crystal & space group & theory & log moment slope with log volume & hydrostatic bulk modulus [GPa] \\
\hline
HfMn$_{4}$Mo & F$\bar{4}$3m, no. 216 & r2SCAN & 1.37 & 110 \\